SrHgTi2O6 (P42/nmc), gap: HSE06, wavelength: 589, thickness: 500 by r2SCAN with spin-orbit coupling, by independent particles and with the shift to HSE06's gap, at long wavelengths => long-wavelength refractive index (IPA + SOC) 2.42, zero-frequency IPA birefringence including spin–orbit interaction 0.053
Bi2CuO2Br3 (Cmcm), gap: HSE06, wavelength: 589, thickness: 500 by r2SCAN with spin-orbit coupling, by independent particles and with the shift to HSE06's gap, at long wavelengths => long-wavelength refractive index (IPA + SOC) 2.40, zero-frequency IPA birefringence including spin–orbit interaction 0.180